First-principles data

Crystal  Space group  Theory  Remark  Result  experiment
high-pressure clinoenstatite (magnesium metasilicate)  -  r2SCAN meta-GGA  -  energy above the hull (EAH) 9 meV/atom; cohesion energy 6.04 eV per atom; mass density 3.30 g/cm³  MgSiO3 (enstatite (orthorhombic pyroxene), Pbca): density 3.198 g/cm³ (single crystal, 298 K)
KTl2USe4  P2/m  r²SCAN+rVV10  -  energy above the hull (EAH) 45 meV/atom; cohesion energy 3.85 eV per atom; mass density 6.79 g/cm³; SOC-corrected formation energy -1.020 eV per atom  -
CaNi2PaO6  P2_1  r²SCAN+U  -  energy above the hull (EAH) 218 meV/atom; mass density 6.33 g/cm³; SOC-corrected formation energy -2.420 eV per atom  -
C7H19Cl2N3OPtS  Cc  r²SCAN+rVV10  -  energy above the hull (EAH) 209 meV/atom; cohesion energy 4.01 eV per atom; mass density 2.13 g/cm³; SOC-corrected formation energy -0.265 eV per atom  -
C12H14CoN4O4S2  P-1  r²SCAN+rVV10  -  energy above the hull (EAH) 311 meV/atom; cohesion energy 4.70 eV per atom; mass density 1.70 g/cm³  -
K2PbCl2F2  I4/mmm  r²SCAN+rVV10  -  energy above the hull (EAH) 91 meV/atom; cohesion energy 3.66 eV per atom; mass density 3.62 g/cm³; SOC-corrected formation energy -2.278 eV per atom  -
YWO4Br  C2/m  r2SCAN meta-GGA  -  energy above the hull (EAH) 5 meV/atom; cohesion energy 6.28 eV per atom; mass density 5.52 g/cm³; SOC-corrected formation energy -2.732 eV per atom  -
Tl2TiS4  Pbca  r²SCAN+rVV10  -  energy above the hull (EAH) 0.0 meV/atom; cohesion energy 4.00 eV per atom; mass density 5.82 g/cm³; SOC-corrected formation energy -0.827 eV per atom  -
Na2SeO4  Cmcm  r2SCAN meta-GGA  -  energy above the hull (EAH) 16 meV/atom; cohesion energy 3.77 eV per atom; mass density 3.27 g/cm³  Na2SeO4 (orthorhombic, Fddd): density 3.213 g/cm³
Cu6ZrWS8  F-43m  r2SCAN meta-GGA  -  energy above the hull (EAH) 32 meV/atom; cohesion energy 4.44 eV per atom; mass density 4.56 g/cm³; SOC-corrected formation energy -0.641 eV per atom; atomization energy per atom with SOC 4.39 eV per atom  -
silver tetrathioarsenate (Ag3AsS4)  P-43n  r2SCAN meta-GGA  -  energy above the hull (EAH) 34 meV/atom; cohesion energy 3.03 eV per atom; mass density 5.05 g/cm³  -
Bi3AsS3  P2_1/m  r²SCAN+rVV10  -  energy above the hull (EAH) 66 meV/atom; cohesion energy 3.12 eV per atom; mass density 6.99 g/cm³; SOC-corrected formation energy -0.161 eV per atom  -
Tl2BiPuS4  P2/m  r²SCAN+rVV10  -  energy above the hull (EAH) 0.0 meV/atom; cohesion energy 3.92 eV per atom; mass density 7.65 g/cm³; SOC-corrected formation energy -0.922 eV per atom  -
La2CF2  P-3m1  r2SCAN meta-GGA  -  energy above the hull (EAH) 4 meV/atom; cohesion energy 5.99 eV per atom; mass density 5.97 g/cm³  -
SrEuAl3O7  Cmm2  r2SCAN meta-GGA  -  energy above the hull (EAH) 15 meV/atom; cohesion energy 6.18 eV per atom; mass density 4.54 g/cm³  -
LiTlThS3  Cmcm  r²SCAN+rVV10  -  energy above the hull (EAH) 45 meV/atom; cohesion energy 4.87 eV per atom; mass density 5.95 g/cm³; SOC-corrected formation energy -1.583 eV per atom  -
Li2GaAlSe4  I-4  r2SCAN meta-GGA  -  energy above the hull (EAH) 1 meV/atom; cohesion energy 3.62 eV per atom; mass density 3.80 g/cm³  -
scheelite-type NH4TcO4  -  r²SCAN+rVV10  -  energy above the hull (EAH) 97 meV/atom; cohesion energy 4.28 eV per atom; mass density 2.85 g/cm³  density 2.73 g/cm³
Cs2Ga3(As3O10)(AsO4)2  C2/c  r2SCAN meta-GGA  -  energy above the hull (EAH) 0.0 meV/atom; cohesion energy 4.36 eV per atom; mass density 4.37 g/cm³  Cs2Ga3(As3O10)(AsO4)2 (monoclinic): density 4.384 g/cm³ (single crystal, calculated from X-ray cell)
CsNaTcO4  I-4  r²SCAN+rVV10  -  energy above the hull (EAH) 109 meV/atom; cohesion energy 4.62 eV per atom; mass density 3.19 g/cm³  -
Ag6ClF5  C2/m  r2SCAN meta-GGA  -  energy above the hull (EAH) 6 meV/atom; cohesion energy 2.98 eV per atom; mass density 6.98 g/cm³  -
Ba2MnMoO6  R-3m  r²SCAN+U  -  energy above the hull (EAH) 52 meV/atom; mass density 6.06 g/cm³  -
K3Y2InSe6  C2/m  r²SCAN+rVV10  -  energy above the hull (EAH) 37 meV/atom; cohesion energy 4.23 eV per atom; mass density 4.35 g/cm³  -
CaFeSnF6  P4_2nm  r²SCAN+U  -  energy above the hull (EAH) 102 meV/atom; mass density 3.86 g/cm³; SOC-corrected formation energy -2.969 eV per atom  -
Rb2LiMoF6  Fm-3m  r²SCAN+U  -  energy above the hull (EAH) 0.0 meV/atom; mass density 4.44 g/cm³  -
Ca2MgUS6  P2_1/c  r2SCAN meta-GGA  -  energy above the hull (EAH) 81 meV/atom; cohesion energy 4.71 eV per atom; mass density 3.94 g/cm³; SOC-corrected formation energy -1.826 eV per atom  -
NaAg2PuCl6  R-3  r²SCAN+U  -  energy above the hull (EAH) 24 meV/atom; mass density 4.34 g/cm³  -
Li2Tl3MoF9  P-3m1  r²SCAN+U  -  energy above the hull (EAH) 30 meV/atom; mass density 6.66 g/cm³; SOC-corrected formation energy -2.510 eV per atom  -
trisodium arsenide (Na3As)  Fm-3m  r2SCAN meta-GGA  -  energy above the hull (EAH) 43 meV/atom; cohesion energy 2.03 eV per atom; mass density 2.70 g/cm³  Na3As (P63/mmc): density 2.36 g/cm³
cubic potassium silicofluoride  Fm-3m  r2SCAN meta-GGA  -  energy above the hull (EAH) 0.0 meV/atom; cohesion energy 4.71 eV per atom; mass density 2.81 g/cm³  density 2.66 g/cm³ (cubic)
BaEr2CuO5  Pnma  r²SCAN+U  4f levels left out  energy above the hull (EAH) 0.0 meV/atom; mass density 8.52 g/cm³; total mag. moment w/o 4f contribution 0.00 μB per formula unit  -
C17H11Cl2CuN3  P-1  r²SCAN+rVV10  -  energy above the hull (EAH) 224 meV/atom; cohesion energy 5.30 eV per atom; mass density 1.83 g/cm³  -